First-principles data

crystal, symmetry, functional, mean Bader basin volume (Sr) [Å³], mean Bader basin volume (Pd) [Å³], mean Bader basin volume (Ga) [Å³], mean Bader basin volume (Sb) [Å³]
tetragonal Sr₂Pd₄Ga₃Sb, P4̄m2, r²SCAN, 18.6, 23.3, 17.5, 24.9